Calculated properties

Within DFT-r2SCAN, TiRh2Zn in Fm-3m, no. 225 is found to have an ωp of 2.46 eV, a Fermi velocity vF (rms) of 5.35 ×10⁵ m/s and a product of resistivity and mean free path of 45.3 ×10⁻¹⁶ Ω m².

Ca3Mn(SO4)2(OH)6·3H2O in P6_3/mmc, no. 194 was studied in r2SCAN+U (remark: without LO-TO splitting), where its maximum zone-center phonon frequency (no LO-TO splitting) equals 3590 1/cm.

Within r2SCAN + spin-orbit coupling, hole transport in cubic praseodymium aluminate is found to have a Seebeck coefficient α for a doping density of 1e+18/cm³ at 900 K of 810 μV K⁻¹, a Seebeck coefficient α for a doping density of 1e+19/cm³ at 900 K of 612 μV K⁻¹, a Seebeck coefficient α for a doping density of 1e+20/cm³ at 900 K of 415 μV K⁻¹ and a Seebeck coefficient α for a doping density of 1e+21/cm³ at 900 K of 228 μV K⁻¹.

Within r2SCAN + spin-orbit coupling, n-type conduction in SrTa2N4 in Cmcm, no. 63 (remark: The undoped crystal's own electrons and holes change the coefficient by 10 μV/K or more up to 10¹⁸ per cm³ at 600 K and up to 10¹⁹ at 900 K, and the second set's often at heavier doping and lower temperature too. Those values hang on the gap, and on giving electrons and holes the same relaxation time. r2SCAN usually makes a gap too narrow. HSE06 gives these bands a gap of 1.15 eV) is found to have a Seebeck coefficient α for a doping density of 1e+18/cm³ at 300 K of -418 μV K⁻¹, a Seebeck coefficient α for a doping density of 1e+19/cm³ at 300 K of -226 μV K⁻¹ and a Seebeck coefficient α for a doping density of 1e+20/cm³ at 300 K of -75 μV K⁻¹.

vacancy-ordered double perovskite cesium tellurium iodide was studied in DFT-r2SCAN, where its atomic volume equals 47 Å³/atom.

Within r2SCAN+rVV10, Tl2ZrSeS2 in P2_1/m, no. 11 is found to have an atomic volume of 26 Å³/atom.

Within DFT-r2SCAN, AgCd3Zr3F20 in P6_3/m, no. 176 is found to have an electron effective mass of 1.10 m_e.

Within DFT-r2SCAN, the CeZr2GeO8 (100) surface in I-42m, no. 121 is found to have a surface formation energy of 1.4 J/m^2.

Y2Co(SO4)2(TeO3)2 in P-1 (at 300 K) was studied in r2SCAN+U, where its cubic-to-harmonic force ratio in percent at classical thermal displacements equals 14.

AgScS2 in P3m1 was studied in DFT-r2SCAN, where its electron effective mass equals 1.00 m_e.

Within HSE06+D3(BJ), Hf2SnSSe5 in Cm (+2% uniaxial strain along [010]) is found to have a calculated lowest direct band-gap energy E_dir of 0.811 eV, a strain energy of 3.177 meV per atom and a uniaxial normal stress (compression negative) of 2.104 GPa.

Within r2SCAN+U, Sr6YMn(BO3)6 in P-1 is found to have a compression modulus of 87 GPa.

Within r2SCAN+rVV10 with HSE06 band edges, antimony at the tellurium position (SbTe) in ScSiTe3 in P-31m, no. 162 (under the most favorable growth conditions for the defect) is found to have a defect formation energy at the valence band maximum (q = 0) of 1.51 eV and a defect formation energy at the valence band maximum (q = -1) of 2.16 eV.

C on Si's site next to Sb on Si's site in zinc-blende SiGe in F-43m (an ordered alloy) was studied in DFT-HSE06 (remark: C_Si–Sb_Si(+1) can rearrange into a lower defect; C_Si(0) can rearrange into a lower defect), where its binding energy Eb ((C_Si–Sb_Si) (q = +1) formed from C_Si (q = 0) + Sb_Si (q = +1), positive = bound) equals 0.08 eV.

Within SCAN, Ta2NbVO10 in Cm, no. 8 is found to have a calculated E_gap of 1.5 eV.

Boron at the silicon position (BSi) in Si0.4286N0.5714 glass (⟨…⟩ over sites) was studied in DFT-HSE06 (remark: this method missed its lab check in oxides; a learned potential made the glass; only 3 of 6 sites gave a value), where its unrelaxed charge transition level from E_VBM, 0 → -1 in the 0 geometry equals 1.92 eV and its vertical defect level below Ec, charge state 0 to -1 equals 2.34 eV.